1. tetragonal V₄W₃ (I4/mmm): PET-OMat-S (machine-learned potential) unit cell volume 204.1 Å³, number of atoms in the cell 14